[r²SCAN] BaZnSiO4 (space group P63): energy above hull = 10 meV/atom, cohesive energy = 5.59 eV/atom, density = 4.70 g/cm³
[r²SCAN] CaCu3Ti4O12 (space group Im-3): energy above hull = 11 meV/atom, cohesive energy = 5.91 eV/atom, density = 5.06 g/cm³
[r²SCAN] LiSr3BiO6 (space group C2/c): energy above hull = 0.0 meV/atom, cohesive energy = 4.74 eV/atom, density = 5.85 g/cm³, formation energy with spin-orbit coupling = -2.312 eV/atom
[r2SCAN+U] Ba3CeNp2O9 (space group P-3m1): energy above hull = 45 meV/atom, density = 7.38 g/cm³
[r²SCAN] BaSrCaMgSi2O8 (space group P3m1): energy above hull = 14 meV/atom, cohesive energy = 6.09 eV/atom, density = 4.40 g/cm³
[r²SCAN] Rb2SiH4 (space group P21/m): energy above hull = 58 meV/atom, cohesive energy = 2.40 eV/atom, density = 2.19 g/cm³
[r2SCAN+rVV10] PdSO3 (space group P21/m): energy above hull = 132 meV/atom, cohesive energy = 4.12 eV/atom, density = 4.48 g/cm³
[r2SCAN+U] UNpCl6 (space group R-3): energy above hull = 93 meV/atom, density = 4.50 g/cm³
[r²SCAN] Cs5AmO6 (space group C2/m): energy above hull = 0.0 meV/atom, cohesive energy = 3.68 eV/atom, density = 5.90 g/cm³, formation energy with spin-orbit coupling = -1.873 eV/atom
[r²SCAN] Li5SiN3 (space group C2/c): energy above hull = 102 meV/atom, cohesive energy = 3.79 eV/atom, density = 2.28 g/cm³ [experiment: Li5SiN3 (cubic, Ia-3): density = 2.21 g/cm³ (X-ray)]
[r2SCAN+rVV10] In(NH3)F3 (space group Aem2): energy above hull = 0.0 meV/atom, cohesive energy = 3.81 eV/atom, density = 3.69 g/cm³
[r2SCAN+rVV10] Fr2As2P (space group Fmmm): energy above hull = 20 meV/atom, density = 5.27 g/cm³, formation energy with spin-orbit coupling = -0.530 eV/atom
[r²SCAN] CeOS (space group P4/nmm): energy above hull = 0.0 meV/atom, cohesive energy = 6.19 eV/atom, density = 6.23 g/cm³
[r²SCAN] Gd4O4Se3 (space group Amm2): energy above hull = 0.0 meV/atom, cohesive energy = 6.23 eV/atom, density = 7.52 g/cm³ [experiment: Gd4O4Se3 (phase not stated): density = 7.5 g/cm³ (X-ray density)]
[r²SCAN] RbKTcF6 (space group P-31c): energy above hull = 45 meV/atom, cohesive energy = 4.28 eV/atom, density = 3.52 g/cm³
[r2SCAN+rVV10] Tl2UGeSe4 (space group P2/m): energy above hull = 27 meV/atom, cohesive energy = 4.01 eV/atom, density = 7.64 g/cm³, formation energy with spin-orbit coupling = -0.774 eV/atom
[r2SCAN+U+rVV10] hexagonal CsCuCl3 (space group P6122): energy above hull = 0.0 meV/atom, density = 3.81 g/cm³
[r2SCAN+rVV10] C16H13BrN2O2 (space group P-1): energy above hull = 231 meV/atom, cohesive energy = 5.14 eV/atom, density = 1.69 g/cm³
[r²SCAN] Y2TeO6 (space group P212121): energy above hull = 0.0 meV/atom, cohesive energy = 5.85 eV/atom, density = 5.61 g/cm³, formation energy with spin-orbit coupling = -2.781 eV/atom
[r²SCAN] LiHfSbS4 (space group Imma): energy above hull = 13 meV/atom, cohesive energy = 4.41 eV/atom, density = 4.52 g/cm³, formation energy with spin-orbit coupling = -1.221 eV/atom
[r2SCAN+rVV10] C4H12AlF5N10 (space group Fdd2): energy above hull = 85 meV/atom, cohesive energy = 4.45 eV/atom, density = 1.94 g/cm³
[r2SCAN+U] CaAgCuF6 (space group P-1): energy above hull = 85 meV/atom, density = 4.35 g/cm³
[r2SCAN+rVV10] Li2PbPaCl8 (space group P-1): energy above hull = 60 meV/atom, cohesive energy = 3.95 eV/atom, density = 3.71 g/cm³, formation energy with spin-orbit coupling = -1.943 eV/atom
[r2SCAN+rVV10] C7H6AgF3N2O2 (space group P-1): energy above hull = 250 meV/atom, cohesive energy = 4.81 eV/atom, density = 2.45 g/cm³